Calculated properties

- Cd₂Be₄S₃Se₃ (P3m1): PET-MAD-S 1.6 (machine-learned potential) bulk modulus 70 GPa
- Cu3AlSe4 (I-42m): DFT (r2SCAN) density 5.28 g/cm³, energy above competing phases 3 meV/atom, cohesive energy 3.65 eV/atom, states at Fermi level 0.76 per eV per atom
- Ac₃Ta₂O₂N₅ (I4/mmm): DFT (r2SCAN) electron effective mass 0.21 electron masses
- In₂Al₅Sb₇ (I-4m2): rMS-RPBEl (remark: doubtful) electron effective mass 0.17 electron masses
- chalcopyrite copper aluminum ditelluride(101) surface, terminated by Cu over Te and, on the other side, terminated by Te over Al: r2SCAN+rVV10 mean surface energy 0.56 J/m², empty surface states below conduction bottom 0.30 eV, mean tensile surface stress averaged over directions 0.2 N/m
- Ni₂PtZn (I4/mmm): DFT (r2SCAN) magnetisation 0.32 T, spin polarisation at Fermi level -62 %
- LaZnGa₂Al₄ (P4/mmm): HSE12s theoretical band gap 0.0 eV
- Fe2WCSn (P4/mmm), +1% biaxial strain in the (001) plane: HISS theoretical band gap 0.0 eV